First-principles data

1. tetragonal NbVW4 (P4/mmm, tetragonal): r2SCAN meta-GGA modulus of the vanadium nuclear quadrupole coupling e²Qq/h 0.401 MHz, highest pure quadrupole resonance frequency of vanadium 0.086 MHz
2. rhombohedral Mg4MnNb3N8 (R-3m, rhombohedral): r2SCAN meta-GGA modulus of the niobium nuclear quadrupole coupling e²Qq/h 21.7 MHz, highest pure quadrupole resonance frequency of niobium 3.54 MHz
3. orthorhombic La2Ni8Sb (Amm2, orthorhombic): r2SCAN meta-GGA modulus of the antimony nuclear quadrupole coupling e²Qq/h 15.4 MHz, highest pure quadrupole resonance frequency of antimony 4.48 MHz
4. trigonal NaSrIrCl6 (P-31c, trigonal): r²SCAN+rVV10 modulus of the strontium nuclear quadrupole coupling e²Qq/h 31.3 MHz, highest pure quadrupole resonance frequency of strontium 5.22 MHz, electric field gradient Vzz at Cl 19.1 ×10²¹ V/m², asymmetry parameter η of the Cl EFG tensor 0.28, modulus of the chlorine nuclear quadrupole coupling e²Qq/h 37.7 MHz, highest pure quadrupole resonance frequency of chlorine 19.1 MHz
5. trigonal V10Ga6N (P-31m, trigonal): r2SCAN meta-GGA modulus of the nitrogen nuclear quadrupole coupling e²Qq/h 0.069 MHz, highest pure quadrupole resonance frequency of nitrogen 0.052 MHz
6. Sr2RuRh3Si4 (P-4m2): r2SCAN meta-GGA modulus of the ruthenium nuclear quadrupole coupling e²Qq/h 43.5 MHz, highest pure quadrupole resonance frequency of ruthenium 13.0 MHz
7. tetragonal Sc2MnRu5B2 (P4/mbm, tetragonal): r2SCAN meta-GGA modulus of the manganese nuclear quadrupole coupling e²Qq/h 18.6 MHz, highest pure quadrupole resonance frequency of manganese 5.57 MHz, electric field gradient Vzz at B 0.14 ×10²¹ V/m², asymmetry parameter η of the B EFG tensor 0.62, modulus of the boron nuclear quadrupole coupling e²Qq/h 0.138 MHz, highest pure quadrupole resonance frequency of boron 0.073 MHz
8. monoclinic calcium manganese pyrophosphate (CaMnP2O7) (P21/c, monoclinic): r²SCAN+U modulus of the manganese nuclear quadrupole coupling e²Qq/h 17.9 MHz, highest pure quadrupole resonance frequency of manganese 4.91 MHz
9. monoclinic NiCuSb4 (P21/c, monoclinic): r2SCAN meta-GGA modulus of the copper nuclear quadrupole coupling e²Qq/h 5.70 MHz, highest pure quadrupole resonance frequency of copper 2.85 MHz
10. Ra2CrTaO6 (Fm-3m): r²SCAN+U modulus of the oxygen nuclear quadrupole coupling e²Qq/h 3.25 MHz, highest pure quadrupole resonance frequency of oxygen 0.974 MHz
11. monoclinic SrNbSi2O7 (C2, monoclinic): r2SCAN meta-GGA modulus of the niobium nuclear quadrupole coupling e²Qq/h 38.1 MHz, highest pure quadrupole resonance frequency of niobium 6.35 MHz, electric field gradient Vzz at Si -3.33 ×10²¹ V/m², asymmetry parameter η of the Si EFG tensor 0.42
12. orthorhombic MnSO3·3H2O (P212121, orthorhombic): r²SCAN+U+rVV10 modulus of the sulfur nuclear quadrupole coupling e²Qq/h 35.2 MHz, highest pure quadrupole resonance frequency of sulfur 17.6 MHz